Within r2SCAN+rVV10, a film of tetragonal MgF2(100) on cubic CaO(100) is found to have a work of separation (WoS) of 0.309 J/m^2, a shortest interatomic distance across the interface of 2.50 Å and a dipole potential step across the interface of 0.558 eV.
Within r2SCAN+rVV10, a film of monoclinic Ca3WO6(001) on monoclinic AlNbO4(001) is found to have a work of separation (WoS) of 1.33 J/m^2, a shortest interatomic distance across the interface of 1.83 Å and a dipole potential step across the interface of -1.49 eV.